First-principles data

Ti2Ni5Ir (Pbam, #55) | r2SCAN meta-GGA | ħω_p: 2.83 eV | √⟨v_F²⟩: 2.66 ×10⁵ m/s | ρλ: 20.4 ×10⁻¹⁶ Ω m² | smallest principal plasma frequency: 2.54 eV | maximum Drude plasma frequency: 3.10 eV | resistivity × MFP along the best axis: 16.8 ×10⁻¹⁶ Ω m²